{"formula": "Ni3Be2Si4", "sg": "P-3m1", "xc": "r²SCAN", "principal plasma energy ratio ħω_p,mid/ħω_p,max": 1}